We ran r2SCAN+rVV10 on Hg2CdTe2S (Cmc21, no. 36) and found that its non-polar reference's energy above the crystal is 140 meV/atom.